[r2SCAN+rVV10] ordered Sn0.5Ge0.5Se (space group Pmn2_1, No. 31), T = 300 K: median free path (heat carriers) = 15 nm, median speed (heat carriers) = 1.5 km/s, median lifetime (heat carriers) = 10 ps
[DFT-r2SCAN] Al4Mg2O18Si5 (space group Cccm, No. 66), T = 300 K: median free path (heat carriers) = 80 nm, median speed (heat carriers) = 4.1 km/s, median lifetime (heat carriers) = 17 ps
[DFT-r2SCAN] lanthanum platinum oxide La2PtO4 (space group Cmce, No. 64), T = 300 K: median free path (heat carriers) = 25 nm, median speed (heat carriers) = 2.6 km/s, median lifetime (heat carriers) = 10 ps
[DFT-r2SCAN] rock-salt AlN, T = 600 K: median free path (heat carriers) = 19 nm, median speed (heat carriers) = 7.8 km/s, median lifetime (heat carriers) = 2.1 ps
[DFT-r2SCAN] strontium technetium oxide SrTc2O8 (space group R-3, No. 148), T = 300 K: median free path (heat carriers) = 7.7 nm, median speed (heat carriers) = 2.3 km/s
[DFT-r2SCAN] Ca3AlN3 (space group P21/c), at 600 K: median free path (heat carriers) = 8.3 nm, median speed (heat carriers) = 3.5 km/s, median lifetime (heat carriers) = 1.8 ps
[DFT-r2SCAN] Ca2NPZn (space group P2_1/m, No. 11), T = 600 K: median free path (heat carriers) = 14 nm, median speed (heat carriers) = 3.2 km/s, median lifetime (heat carriers) = 4.4 ps
[DFT-r2SCAN] half-Heusler BiGdNi, T = 300 K: median free path (heat carriers) = 25 nm, median speed (heat carriers) = 2.0 km/s, median lifetime (heat carriers) = 13 ps
[r2SCAN+rVV10] ErCl3 (space group C2/m), at 300 K: median free path (heat carriers) = 14 nm, median speed (heat carriers) = 1.5 km/s, median lifetime (heat carriers) = 8.8 ps
[DFT-r2SCAN] O2STm2 (space group P-3m1, No. 164), T = 600 K: median free path (heat carriers) = 25 nm, median speed (heat carriers) = 2.5 km/s, median lifetime (heat carriers) = 10 ps
[DFT-r2SCAN] lithium tantalum nitride Li4TaN3 (space group Ibca, No. 73), T = 600 K: median free path (heat carriers) = 20 nm, median speed (heat carriers) = 3.3 km/s, median lifetime (heat carriers) = 5.7 ps
[r2SCAN+rVV10] barium magnesium phosphide Ba2MgP2 (space group Cmc2_1, No. 36), T = 600 K: median free path (heat carriers) = 17 nm, median speed (heat carriers) = 2.0 km/s, median lifetime (heat carriers) = 8.2 ps
[r2SCAN+rVV10] strontium hafnium telluride SrHfTe3 (space group C2/m, No. 12), T = 600 K: median free path (heat carriers) = 12 nm, median speed (heat carriers) = 1.5 km/s, median lifetime (heat carriers) = 7.6 ps
[r2SCAN+rVV10] Sc2S3-type Lu2Se3, T = 300 K: median free path (heat carriers) = 65 nm, median speed (heat carriers) = 1.8 km/s, median lifetime (heat carriers) = 30 ps
[DFT-r2SCAN] Ba4Nb2O12Te (space group R3m, No. 160), T = 600 K: median free path (heat carriers) = 11 nm, median speed (heat carriers) = 2.7 km/s, median lifetime (heat carriers) = 3.2 ps
[r2SCAN+rVV10] BaGa2Se4 (space group Cccm), at 600 K: median free path (heat carriers) = 13 nm, median speed (heat carriers) = 1.7 km/s, median lifetime (heat carriers) = 7.3 ps
[DFT-r2SCAN] Sr2CaO3 (space group Fddd), at 300 K: median free path (heat carriers) = 79 nm, median speed (heat carriers) = 3.5 km/s, median lifetime (heat carriers) = 21 ps
[r2SCAN+rVV10] 2H-MoTe2, T = 300 K: median free path (heat carriers) = 100 nm, median speed (heat carriers) = 2.2 km/s, median lifetime (heat carriers) = 35 ps
[DFT-r2SCAN] rubidium aluminum fluoride RbAlF4 (space group Pmmn, No. 59), T = 300 K: median free path (heat carriers) = 2.5 nm, median speed (heat carriers) = 2.6 km/s, median lifetime (heat carriers) = 0.89 ps
[DFT-r2SCAN] tetragonal FLaO (space group P4/nmm, No. 129), T = 600 K: median free path (heat carriers) = 5.6 nm, median speed (heat carriers) = 2.8 km/s, median lifetime (heat carriers) = 2.1 ps
[r2SCAN+rVV10] rubidium gadolinium copper selenide RbGd2CuSe4 (space group Cmcm, No. 63), T = 300 K: median free path (heat carriers) = 34 nm, median speed (heat carriers) = 1.8 km/s, median lifetime (heat carriers) = 17 ps
[DFT-r2SCAN] sodium zinc fluoride NaZnF3 (space group Pnma, No. 62), T = 300 K: median free path (heat carriers) = 7.3 nm, median speed (heat carriers) = 2.6 km/s, median lifetime (heat carriers) = 2.9 ps
[DFT-r2SCAN] SrB2S4 (space group P21/c), at 600 K: median free path (heat carriers) = 7.5 nm, median speed (heat carriers) = 2.3 km/s, median lifetime (heat carriers) = 3.3 ps
[DFT-r2SCAN] Gadox (Gd2O2S), T = 300 K: median free path (heat carriers) = 67 nm, median speed (heat carriers) = 2.7 km/s, median lifetime (heat carriers) = 25 ps
[DFT-r2SCAN] ordered TiGe0.25Si0.75 (space group P2_1/m, No. 11), T = 300 K: median free path (heat carriers) = 73 nm, median speed (heat carriers) = 4.0 km/s, median lifetime (heat carriers) = 16 ps
[DFT-r2SCAN] O5PTeTl (space group P-1, No. 2), T = 300 K: median free path (heat carriers) = 2.8 nm, median speed (heat carriers) = 1.8 km/s, median lifetime (heat carriers) = 1.8 ps
[DFT-r2SCAN] kesterite-type Cu2GeS4Zn, T = 600 K: median free path (heat carriers) = 68 nm, median speed (heat carriers) = 2.8 km/s, median lifetime (heat carriers) = 22 ps
[DFT-r2SCAN] ε-Ag3Sn (space group Pmmn, No. 59), T = 300 K: median free path (heat carriers) = 4.8 nm, median speed (heat carriers) = 1.4 km/s, median lifetime (heat carriers) = 3.2 ps
[r2SCAN+rVV10] barium strontium zinc sulfide BaSrZnS3 (space group Pnma, No. 62), T = 600 K: median free path (heat carriers) = 13 nm, median speed (heat carriers) = 2.4 km/s, median lifetime (heat carriers) = 5.5 ps
[r2SCAN+rVV10] Ba6SSe2Te3 (space group C2/m, No. 12), T = 600 K: median free path (heat carriers) = 17 nm, median speed (heat carriers) = 1.6 km/s, median lifetime (heat carriers) = 9.1 ps
[DFT-r2SCAN] zircon GeO4Th, T = 300 K: median free path (heat carriers) = 56 nm, median speed (heat carriers) = 2.8 km/s, median lifetime (heat carriers) = 18 ps
[r2SCAN+rVV10] barium zinc zirconium sulfide Ba6Zn6ZrS14 (space group I4/mcm, No. 140), T = 600 K: median free path (heat carriers) = 11 nm, median speed (heat carriers) = 2.5 km/s, median lifetime (heat carriers) = 3.6 ps